Ba2O24Ti11 in P1 | r2SCAN meta-GGA | bulk modulus: 128 GPa
C18H12N6O4Zn in C2, conduction electrons | HSE06 + SOC (remark: The electrons are so heavy that they may hop rather than move in bands, which the calculation assumes) | (PF/τ)_max (300 K): 4.4 ×10¹⁰ W/(m K² s) | (PF/τ)_max (600 K): 4.0 ×10¹⁰ W/(m K² s) | (PF/τ)_max (900 K): 3.6 ×10¹⁰ W/(m K² s)